Calculated properties

| formula | symmetry | functional | bulk resistivity at room temperature [micro-ohm cm] |
|---|---|---|---|
| TaHfC$_{2}$ | R$\bar{3}$m | r2SCAN meta-GGA | 16.4 |
| GaHf$_{2}$Sb$_{3}$ | P$\bar{4}$m2 | r2SCAN meta-GGA | 29.0 |